According to DFT (PBE), CeScSi (I4/mmm) has a calculated density of 4.95 g/cc, an E$_{compound}$ − E$_{competing}$ phases of 68 meV/atom, a crystal binding energy relative to isolated atoms of 4.89 eV per atom and an electronic density of states at the Fermi level N(E$_{F}$) of 2.56 per eV per atom.
According to PBE+D3(BJ), a sheet of MgI2 (two layers, parallel, I over Mg) has a valence band maximum below the vacuum level of 6.3 eV.